Computed values

| compound | functional | remark | increase in total thickness (Δd) [Å] | energy relative to the crystalline oxide, normalised per cation [eV] |
|---|---|---|---|---|
| a-SiO$_{2}$/(Al,Ta)O$_{x}$/a-HfO$_{2}$ (Al:Ta = 50:50 in the interlayer) | r2SCAN | a learned potential made the glass | 2.63 | 0.337 |